Lu<sub>5</sub>CdSc<sub>5</sub>SiO<sub>18</sub> in Pc
functional: r2SCAN0
volume of the unit cell (Z = 2): 745.8 Å³

InAlB<sub>2</sub>N<sub>4</sub> in P3m1
functional: rev-vdW-DF2
cell volume V: 73.82 Å³
number of formula units Z: 1

fluorite-type SiO<sub>2</sub>
functional: rigid-ion Morse (force field)
cell volume: 98.21 Å³
number of formula units Z: 4

SiS<sub>2</sub> in P4<sub>2</sub>/mnm
functional: optB88-vdW
volume of the conventional unit cell (Z = 2): 108.5 Å³

Zr<sub>8</sub>O<sub>3</sub>N<sub>2</sub> in C2/m
functional: r2SCAN
conventional cell volume: 386.1 Å³
number of atoms in the cell: 26

ZrAuF<sub>6</sub> in Fm-3m
functional: PET-MAD-S 1.6 (machine-learned potential)
conventional cell volume (Z = 4): 624.4 Å³
volume per atom: 19.51 Å³

CdV<sub>2</sub>Te<sub>4</sub> in C2/m
functional: HSE06
unit-cell volume (14 atoms): 370.0 Å³

Cs4RhO5 in P21/m
functional: r2SCAN
volume of the conventional unit cell: 468.0 Å³
number of atoms in the cell: 20

EuZnGe in P6<sub>3</sub>/mmc
functional: PBEsol
cell volume V (6 atoms): 128.3 Å³

tolbachite (CuCl<sub>2</sub>)
functional: PET-OMat (a learned potential that was trained on PBE), at its own relaxed structure and not DFT's
conventional cell volume: 152.9 Å³
number of formula units Z: 2

La<sub>3</sub>SeO<sub>3</sub> in R-3
functional: r2SCAN
unit cell volume (hexagonal axes, Z = 6): 919.0 Å³
volume per atom: 21.88 Å³

BaMnF4 in Cmc21
functional: HSEsol
conventional cell volume: 372.7 Å³
number of atoms in the cell: 24
volume per atom: 15.53 Å³

SiSn in P63/mmc
functional: PET-OMAD-S (machine-learned potential)
unit-cell volume (8 atoms): 214.7 Å³
volume per atom: 26.83 Å³

HfB<sub>12</sub> in Fm-3m
functional: r2SCAN
unit cell volume: 400.9 Å³
number of formula units Z: 4

LaSc in Cmcm
functional: r2SCAN
unit cell volume: 254.8 Å³
number of formula units Z: 4

Nb<sub>3</sub>Se<sub>4</sub> in P6<sub>3</sub>/m
functional: LDA
conventional cell volume (14 atoms): 289.9 Å³

SnGe3 in P3m1
functional: PBEsol+SOC
volume of the unit cell (4 atoms): 103.7 Å³

TlIn<sub>5</sub>GaO<sub>9</sub>F<sub>3</sub> in P1
functional: r2SCAN+rVV10
unit cell volume (Z = 1): 233.7 Å³

TiNbPd<sub>14</sub> in Cmmm
functional: PBEsol
unit cell volume (Z = 2): 468.8 Å³
volume per atom: 14.65 Å³

Y<sub>2</sub>PtAl<sub>3</sub> in R-3m
functional: BEEF-vdW
conventional cell volume (hexagonal axes): 351.5 Å³
number of formula units Z: 3

FeIrAs in P-62m
functional: SevenNet-0 (machine-learned potential)
cell volume: 132.1 Å³
number of atoms in the cell: 9
volume per atom: 14.68 Å³

MgIrCuZn in F-43m
functional: r2SCAN
cell volume V: 221.4 Å³
number of formula units Z: 4
volume per atom: 13.84 Å³

Ag<sub>2</sub>CoSn in P4/nmm
functional: PET-OMat-S (machine-learned potential)
cell volume V (8 atoms): 135.7 Å³
volume per atom: 16.96 Å³

ErPdBi in F-43m
functional: optB86b-vdW
conventional cell volume: 291.5 Å³
number of formula units Z: 4